First-principles data

nickel platinum iridium oxide NiPtIrO₆ in P-31c, No. 163 by r²SCAN+U => entropy of lattice vibrations at 50 K 9.9 J/(mol K), entropy of lattice vibrations at 100 K 37.8 J/(mol K), entropy of lattice vibrations at 200 K 101.7 J/(mol K), entropy of lattice vibrations at 298 K 160.2 J/(mol K), entropy of lattice vibrations at 600 K 291.6 J/(mol K), entropy of lattice vibrations at 1000 K 400.5 J/(mol K)
scandium hafnium antimonide ScHfSb in P4/nmm, No. 129 by r²SCAN, harmonic => upper edge divided by lower edge of the lowest-frequency gap in the r2SCAN phonon spectrum (set to 1 without a gap) 1, ZPVE (r²SCAN) 26.4 meV/atom, entropy of lattice vibrations at 298 K at the r2SCAN level 110.4 J/(mol K)
calcium titanium tin oxide CaTi₄Sn₃O₁₂ in Pmmn, No. 59 by r²SCAN, harmonic => upper edge divided by lower edge of the lowest-frequency gap in the r2SCAN phonon spectrum (set to 1 without a gap) 1, ZPVE (r²SCAN) 62.4 meV/atom, entropy of lattice vibrations at 298 K at the r2SCAN level 428 J/(mol K)
cesium copper carbide CsCuC₂ in P4₂/mmc, No. 131 by r2SCAN => heat capacity at 50 K and constant volume 36.4 J/(mol K), heat capacity at 100 K and constant volume 52.4 J/(mol K), heat capacity at 200 K and constant volume 71.2 J/(mol K), heat capacity at 298 K and constant volume 80.0 J/(mol K), heat capacity at 600 K and constant volume 89.6 J/(mol K), heat capacity at 1000 K and constant volume 94.4 J/(mol K)
Sn₁₄.₆Ga₁₀In₇.₇Zn₆.₁O₆₁.₇ glass by r²SCAN+rVV10 (remark: a learned potential made the glass) => vibrational contribution to the entropy at 300 K 2.47 k_B per atom, phonon zero-point energy 66.2 meV/atom
tantalum iron phosphide Ta₄FeP in P4/mcc, No. 124, under biaxial strain of -1.2% in the (001) plane by PBEsol+DMFT => Sommerfeld coefficient γ 13.320 mJ/(mol K²)
palladium silver antimonide Pd₂AgSb in P4/mmm, No. 123 by PBEsol+DMFT => Sommerfeld coefficient γ 2.952 mJ/(mol K²)
Gd4Zr3O12 in P-1 by r2SCAN => heat capacity at 50 K and constant volume 59 J/(mol K), heat capacity at 100 K and constant volume 158 J/(mol K), heat capacity at 200 K and constant volume 306 J/(mol K), heat capacity at 298 K and constant volume 378 J/(mol K), heat capacity at 600 K and constant volume 445 J/(mol K), heat capacity at 1000 K and constant volume 464 J/(mol K)
GeO₄Sr₂ in Fddd, No. 70 by r2SCAN => entropy of lattice vibrations at 50 K 14.0 J/(mol K), entropy of lattice vibrations at 100 K 47.6 J/(mol K), entropy of lattice vibrations at 200 K 112.7 J/(mol K), entropy of lattice vibrations at 298 K 163.8 J/(mol K), entropy of lattice vibrations at 600 K 270.9 J/(mol K), entropy of lattice vibrations at 1000 K 356.3 J/(mol K)
SrRuRhSi2 in I-4m2, (100) surface, 4.2 Å film by PBEsol+DMFT => Sommerfeld coefficient γ 10.330 mJ/(mol K²)
TiO2 in P42/mnm by a learned potential, harmonic, at constant volume, without any electrons' part, on a structure that the potential relaxed and DFT didn't => constant-volume heat capacity CV at 298 K (MLIP, harmonic approximation) 55.5 J/(mol K); vs experiment: heat capacity 56.7 J/(mol K) (rutile)
CCoMnSi₂Y₂ in Cm, No. 8 by r2SCAN => E above hull 5 meV/atom, crystal binding energy relative to isolated atoms 5.40 eV/atom, density of states at the Fermi level 0.42 per eV per atom, band-structure Sommerfeld coefficient γ_band 7.00 mJ/(mol K²), calculated density 5.44 g/cm³
gallium vanadium sulfide GaVS₄ in Pnc2, No. 30 by PBEsol+DMFT => Sommerfeld coefficient γ 2.220 mJ/(mol K²)
hafnium titanium molybdenum sulfide HfTi₃MoS₁₀ in P3m1, No. 156 by PBEsol+DMFT => Sommerfeld coefficient γ 3.73 mJ/(mol K²)
HfZrCo intermetallic in Fddd, No. 70 by r2SCAN => E above hull 112 meV/atom, crystal binding energy relative to isolated atoms 5.76 eV/atom, density of states at the Fermi level 0.98 per eV per atom, band-structure Sommerfeld coefficient γ_band 6.96 mJ/(mol K²), calculated density 10.04 g/cm³, SOC-corrected formation energy -0.168 eV/atom
cubic F₂Sr, initial structure: fluorite by r2SCAN => direction-averaged CLTE at 300 K 16.43 10⁻⁶/K, average Grüneisen parameter at 300 K 1.614, heat capacity at 300 K under constant pressure 69.27 J/(mol K), S at 298.15 K 80.37 J/(mol K); vs experiment: linear thermal expansion coefficient 18 10⁻⁶/K (fluorite, 300 K), Grüneisen parameter 1.62 (CaF2 structure, thermodynamic), heat capacity 69.9 J/(mol K) (polycrystal, cast), standard entropy 82.1 J/(mol K) (298 K)